DFT results

When Cs2Pb3 intermetallic in R-3 is calculated with r2SCAN+rVV10, the unit-cell volume (hexagonal axes) is 2180 Å³, the number of formula units Z is 9 and the volume per atom is 48.44 Å³. When Sr2H3Br in P-3m1 is calculated with r²SCAN, the unit-cell volume is 108.4 Å³ and the number of atoms in the cell is 6.